Calculated properties

We ran DFT-PBE on La4Co2InGe4 (C2/m) (remark: another spin order may be lower) and found that its net moment is 1.67 μB/formula unit. When stishovite (SiO2) (P42/mnm) is calculated with HSEsol, the magnetic moment is 0.00 μB/formula unit. We ran r2SCAN+rVV10 on Cs2AgHg2Br8 (C2/m) and found that its total magnetic moment per formula unit is 0.00 μB. When Cs4CrReP4 (C2/m) is calculated with r2SCAN+rVV10 (remark: the magnetic order is undecided), the total magnetic moment per formula unit is 2.29 μB. When Cd3Ni3B4O12 (R3) is calculated with DFT-r2SCAN (remark: another spin order may be lower), the total spin moment per formula unit is 2.00 μB. When Fe2Ni2Al (R-3m) is calculated with r2SCAN+rVV10 (remark: another spin order may be lower), the total spin moment per formula unit is 6.57 μB. When Sr4SnO6 (R-3c) is calculated with DFT-r2SCAN, the net magnetic moment is 0.00 μB/formula unit. We ran DFT-r2SCAN on Hf26O49Se3 (P1) and found that its magnetic moment is 0.00 μB/formula unit. We ran DFT-r2SCAN on Hf2IrAl3 (R-3m) and found that its magnetic moment is 0.00 μB per formula unit. We ran r2SCAN+rVV10 on Rb2CrS3 (C2/c) (remark: the magnetic order is undecided) and found that its net moment per formula unit is 2.00 μB. We ran DFT-r2SCAN on Hf3Rh4 (R-3) and found that its magnetic moment is 0.00 μB per formula unit. When Ba2Y2ZrTiN6 (C2) is calculated with HSEsol, the net magnetic moment is 0.00 μB per formula unit.